First-principles data

r2SCAN+rVV10 predicts that Ag(111) in contact with corundum-type Al2O3(01−12) (remark: this method failed a lab check: a work of adhesion's change between two substrates) has a separation work of 0.86 J/m2, a metal–substrate work of adhesion Wa (not exceeding 2σ_metal) of 0.86 J/m2 and an equilibrium wetting angle θeq of 108 degrees. As measured, Ag on Al2O3 has a work of adhesion of 0.323 J/m² (liquid metal, at metal's melting point).
r2SCAN+rVV10 predicts that P42/nmc ZrO2(001) on Pbcn CaNb2O6(010) has an ideal work of separation (W_sep) of 2.46 J/m2, a minimum distance across the interface d_min of 2.09 angstrom and a potential step due to the interface dipole of 0.40 eV.
r2SCAN+rVV10 predicts that Pm-3m Cu3Au(100) on Fm-3m YP(100) has an ideal work of separation (W_sep) of 2.12 J/m2, a minimum distance across the interface d_min of 2.38 angstrom and a Φ(film) − Φ(substrate) of 0.62 eV.
r2SCAN+rVV10 gives Ti6Ge5(010) (Ibam) deposited on MoSi2(101) (I4/mmm) an ideal work of separation (W_sep) of 3.22 J/m2, a minimum distance across the interface d_min of 2.28 angstrom and a Φ(film) − Φ(substrate) of -1.11 eV.